Simulation summary

At the HSE06+D3 level, FeF3·2H2O in C2/m shows a magnetic moment of 0.00 μB/formula unit.

At the r2SCAN meta-GGA level, Ni2Se3S in P2/m shows a magnetic moment of 0.00 μB/formula unit.

According to r2SCAN meta-GGA, Ta3In5Pb2Bi5 in P4/nmm has a magnetic moment per formula unit of 0.00 μB.

According to r²SCANh, hexagonal FeInO3 has a magnetic moment of 0.00 μB per formula unit.